Calculated properties

Crystal, Space group, Theory, Result
Al2IClBr4, P1, rev-vdW-DF2, volume of the unit cell 228.1 Å³; number of formula units Z 1
hexagonal CrGe2, P6_222, r2SCAN, volume of the unit cell 138.5 Å³; number of atoms in the cell 9
rhombohedral NbSi7C8, R3m, GFN1-xTB (tight binding), volume of the unit cell (hexagonal axes) 556.6 Å³; number of formula units Z 3
Au3In4Sn, P4mm, PBEsol, volume of the unit cell 174.0 Å³; number of formula units Z 1
double perovskite LiBa2ReO6, Fm-3m, r2SCAN, volume of the unit cell (40 atoms) 536.0 Å³; volume per atom 13.40 Å³
orthorhombic BaPbNCl, Pmm2, PBEsol, volume of the unit cell (4 atoms) 105.2 Å³; volume per atom 26.30 Å³
Ru2Pb3, P-4c2, PBEsol, volume of the unit cell (Z = 4) 411.8 Å³
tetragonal pentatitanium trisilicide, I4/mcm, r2SCAN, volume of the unit cell 484.8 Å³; number of atoms in the cell 32